Simulation summary

1. wurtzite SiGe: r²SCAN cell volume V 85.13 Å³, number of formula units Z 2, volume per atom 21.28 Å³